Simulation summary

| Crystal | Space group | Functional | Onset of direct absorption at 1 per μm [eV] | Computed onset above band gap [eV] | Onset of direct absorption at 10 per μm [eV] | Direct absorption at 589 nm [per μm] | Efficiency of an ideal solar cell 0.5 μm thick by direct absorption [%] |
|---|---|---|---|---|---|---|---|
| PuRb3Cs2O6 | C2/m, No. 12 | r2SCAN shifted to the HSE06 gap | 3.49 | 0.09 | 3.56 | 0.00 | 1.3 |
| CdPb2Cs3Br9 | P-3m1, No. 164 | r2SCAN+rVV10 shifted to the HSE06 gap | 3.13 | 0.30 | 3.28 | 0.00 | 2.8 |
| Ce3AgSiS7 | P63 | r2SCAN shifted to the HSE06 gap | 2.91 | 0.18 | 4.25 | 0.00 | 4.4 |
| Na3Sr2F7 | I4/mmm | r2SCAN shifted to the HSE06 gap | 6.29 | 0.28 | 7.68 | 0.00 | 0.0 |